{"compound": "Ti2PdAg", "space_group": "Fm-3m", "method": "r2SCAN+rVV10", "remark": "another spin order may be lower", "total magnetic moment per formula unit [μB]": 2.47}
{"compound": "orthorhombic In2NiGd", "space_group": "Cmcm", "method": "SCAN+rVV10", "net moment [μB per formula unit]": 7.42}